Computed values

r2SCAN gives Co7Ni2 in P-31m a heat of formation of -0.01 eV atom⁻¹.
r2SCAN gives Sr2Pd4CuP3 in P-4m2 a magnitude of the Cu quadrupole coupling constant of 15.9 MHz and a highest zero-field quadrupole resonance frequency of the Cu nuclei of 7.96 MHz.
r2SCAN+rVV10 gives the (110) surface of K2Te in Fm-3m (ending in half a plane of K2Te over K2Te) a surface energy of 0.27 J m⁻².
r2SCAN predicts that MgY2ZrN4 in I-42m has an εs of 11.4.
r2SCAN+SOC gives CaZrV2O7 in C2 a MAE/V of 0.0009 MJ/m³, an anisotropy energy E_ani of 0.0004 meV per magnetic atom and a total spin magnetisation (μ₀M_spin) of 0.15 T.
r2SCAN gives Pd3CuZn in Cmcm a ratio of absorption cross-section to particle volume for a small sphere suspended in water at wavelengths of 400 to 700 nm of 20 μm²/μm³ and a ratio of absorption cross-section to particle volume for a small sphere suspended in water at wavelengths of 700 to 1350 nm of 5.0 μm²/μm³.
r2SCAN predicts that Y5Co2Sb in Fmmm has a bulk modulus of 61 GPa.
r2SCAN+rVV10 and r2SCAN gives SrSn3S4 in Pm a maximum longitudinal piezoelectric modulus e of 0.52 C/m2, a maximum longitudinal piezoelectric coefficient d33* of 13.4 pC/N, a maximum shear piezoelectric response d_shear of 20.5 pC/N, a hydrostatic d coefficient magnitude of 7.4 pC/N, an effective g33 along the optimum direction of 56.5 mV m/N and a largest electromechanical coupling k_t² of 2.0 %.
r2SCAN gives In2Ga4Al in Cmmm a stiffness coefficient c44 of -0.3 GPa, a stiffness coefficient c55 of 0.3 GPa and a stiffness coefficient c66 of 9.0 GPa.
r2SCAN gives Fe3NS2 in Cmc21 a mean atomic volume of 15.8 Å³/atom.
r2SCAN predicts that La5Sn in Cmmm has a magnetic moment per atom of 0.06 μB per atom.
B3LYP predicts that BaAg2SnS4 in I222 has a heat of formation of -0.93 eV atom⁻¹.
r2SCAN predicts that RbSrSiO3(OH) in P2_1 has a m* of holes at 2° from the c-axis of 1.6 m0 and a mh at 2° to the (100) plane normal of 3.0 m0.
PBEsol+DMFT predicts that V5S6 in P-31c has a largest long-lived d-shell local moment in the paramagnetic state of 0.696 μ_B, an instantaneous d-shell moment (maximum over sites) of 1.971 μ_B and a mass enhancement m*/m of 1.615.
r2SCAN gives Sr2PdAg3 in Pmm2 a calculated energy gap of 0.00 eV.
HISS predicts that In3GaAsPSb2 in Cm (-1.5% equibiaxial strain in (001), other strain components zero) has a calculated energy gap of 0.59 eV.
r2SCAN gives KZn4Sb3O12 in R3 a n(K 3p) per atom summed over filled states of 6.0, a DOS-weighted average of E − E_VBM over occupied K 3p states of -11.16 eV, a n(Zn 3d) per atom summed over filled states of 9.9, a DOS-weighted average of E − E_VBM over occupied Zn 3d states of -3.89 eV, a n(Sb 5s) per atom summed over filled states of 0.7 and a DOS-weighted average of E − E_VBM over occupied Sb 5s states of -8.01 eV.
r2SCAN gives EuRu(PO4)2 in C2/m a P–O nearest-neighbor distance of 1.52 Å, a Ru–O nearest-neighbor distance of 1.95 Å and a Eu–O nearest-neighbor distance of 2.47 Å.
r2SCAN predicts that CaNiSi2 in P63/mmc has a mean atomic volume of 17.2 Å³/atom.
DD-RSH-CAM gives Mg3Cd3Se5Te in P3m1 (under uniaxial strain of -1.6% in the [0001] direction) a calculated energy gap of 1.97 eV.
r2SCAN predicts that Sr2PtCuIn4 in Amm2 has an average Bader charge of Sr of 1.36 e, an average Bader charge of Pt of -1.47 e, an average Bader charge of Cu of -0.67 e and an average Bader charge of In of -0.14 e.
r2SCAN+rVV10 shifted to the HSE06 gap predicts that Y3NTe3 in P21/c has a refractive index along the b axis at 589 nm of 3.13, a principal index of refraction at λ = 589 nm with vibration direction 3° from c of 3.35 and a refractive index at 589 nm for light polarized almost perpendicular to the bc plane of 3.56.
PBE0 gives a vacancy of O next to interstitial H in monoclinic ZrO2 in P21/c (remark: the atom fills the vacancy) a (3+/+) level relative to the valence band maximum of 2.79 eV, a (+/0) level relative to the valence band maximum of 5.27 eV and an acceptor ionization energy (0/-) of 5.42 eV.
PBEsol gives Fr3OI in P6_3/mmc a heat of formation of -1.30 eV atom⁻¹.